DFT results

Mg(SO3F)2·2H2O [P2_1/c] / r2SCAN+rVV10 / cell volume V (Z = 2) 406.6 Å³
SrEu2NpO6 [C2/m] / r2SCAN+U / cell volume V (20 atoms) 323.4 Å³ / volume per atom 16.17 Å³
CdBe4Te5 [I-4m2] / r2SCAN / cell volume V (Z = 2) 497.7 Å³ / volume per atom 24.89 Å³
Ba2P3 [P2_1/c] / r2SCAN+rVV10 / cell volume V (Z = 8) 1126 Å³
Al3Te3I [Pnma] / r2SCAN+rVV10 / cell volume V (Z = 4) 923.2 Å³ / volume per atom 32.97 Å³
CaPd2Au3 [P6/mmm] / r2SCAN / cell volume V 117.2 Å³ / number of formula units Z 1 / volume per atom 19.54 Å³
C12H9ClN2O4 [P-1] / r2SCAN+rVV10 / cell volume V 541.0 Å³ / number of formula units Z 2 / volume per atom 9.660 Å³
Ga3Al2As4Bi [R3m] / LDA / cell volume V (hexagonal axes, Z = 3) 717.9 Å³
K2TaVO6 [P4mm] / PBE / cell volume V (10 atoms) 149.3 Å³
NpAsTe [P4/nmm] / PBEsol / cell volume V (6 atoms) 142.8 Å³ / volume per atom 23.80 Å³
CuInAl3GaSe8 [R3m] / LDA / cell volume V (hexagonal axes, Z = 3) 890.1 Å³
KLiB2O4 [I-4] / r2SCAN+D3(BJ)-ATM / cell volume V (16 atoms) 143.7 Å³ / volume per atom 8.979 Å³
Fe4GaZn [P-1] / MACE-MPA-0 (machine-learned potential) / cell volume V (6 atoms) 75.39 Å³
Mg2OS [Pmmn] / HSE06 / cell volume V (Z = 2) 110.6 Å³
In3AlN2P2 [Cm] / r2SCAN / cell volume V (16 atoms) 302.5 Å³
HfSi5N8 [I-4] / GFN1-xTB (tight binding) / cell volume V 309.0 Å³ / number of formula units Z 2
In4GaAs5 [I-4] / r2SCAN / cell volume V 544.7 Å³ / number of formula units Z 2 / volume per atom 27.24 Å³
CsCoWCl6 [Pmma] / r2SCAN+U+rVV10 / cell volume V (18 atoms) 528.8 Å³
Ag2O [Cmcm] / r2SCAN / cell volume V (Z = 4) 188.9 Å³ / volume per atom 15.74 Å³
GdAg3Te3 [R-3] / r2SCAN+rVV10 / cell volume V (hexagonal axes, 42 atoms) 1145 Å³
AlRuO3 [Pm-3m] / PBE (remark: not the ground state) / cell volume V (5 atoms) 50.82 Å³
MgCu2SiTe3S [Pc] / PBEsol / cell volume V (Z = 2) 395.7 Å³ / volume per atom 24.73 Å³
Ti2VSi6 [Cmcm] / r2SCAN / cell volume V (36 atoms) 493.9 Å³
Pb4AsSe3 [R-3m] / r2SCAN / cell volume V (hexagonal axes) 686.6 Å³ / number of atoms in the cell 24